Simulation summary

formula  symmetry  functional  net magnetic moment [μB/formula unit]
potassium niobium vanadium fluoride (K₂NbVF₆)  Fm-3m, #225  PBE  0.00
LiSc₄Mg₅ intermetallic  P4/mmm, #123  PBE  0.00